| formula | space group | theory | result |
|---|---|---|---|
| Mg8Nb7O24(HCO3) | Pm | r2SCANh | unit cell volume 572.4 Å³; number of formula units Z 1 |
| Ru7B3 | P63mc | PBEsol | volume of the unit cell 223.7 Å³; number of atoms in the cell 20; volume per atom 11.19 Å³ |
| Cd4Se3S | Pm-3m, cubic | LDA | cell volume V 170.5 Å³; number of formula units Z 1; volume per atom 21.31 Å³ |
| SbPO4 | P21/c | vdW-DF-cx | cell volume (24 atoms) 322.1 Å³ |
| PdAuZn | Cm, monoclinic | HSE06 | volume of the conventional unit cell (12 atoms) 185.5 Å³ |
| Ca3CdO4 | Cmmm, orthorhombic | r2SCAN+rVV10 | unit cell volume 214.4 Å³; number of formula units Z 2 |
| Cu2Ta4O11 | P1 | r2SCAN+U | volume of the unit cell 208.8 Å³; number of formula units Z 1 |
| MgZn3SSe3 | Pm, monoclinic | LDA | volume of the unit cell 348.2 Å³; number of formula units Z 2 |
| LaYB12 | P4/mmm, tetragonal | r²SCAN | unit-cell volume (Z = 1) 140.0 Å³ |
| Na2CN2 (disodium cyanamide) | C2/m, monoclinic | r²SCAN | unit cell volume (Z = 2) 127.8 Å³ |
| Nb2Ir2In | P4/mbm, tetragonal | PET-OMat-S (machine-learned potential) | volume of the conventional unit cell 178.3 Å³; number of atoms in the cell 10 |
| HfZr2N | Immm | PET-OMAD-S (machine-learned potential) | cell volume V (8 atoms) 139.9 Å³ |
| Hg2SSe | P3m1, trigonal | PBE | conventional cell volume 116.5 Å³; number of formula units Z 1 |
| Ra4CuAsS3 | P4/nmm | r²SCAN | unit cell volume 599.0 Å³; number of formula units Z 2 |
| CrSnO4 | I-4m2 | r2SCAN+U | unit cell volume 145.3 Å³; number of formula units Z 2; volume per atom 12.11 Å³ |
| CdSb4Te7 | P-3m1, trigonal | vdW-DF3-opt2 | unit cell volume (Z = 1) 380.4 Å³ |